Formula; Symmetry; Theory; Remark; E_surf [J/m2]
rhombohedral PtAg6 (11-23); R-3m; r2SCAN; perhaps lowered by a distortion; 1.11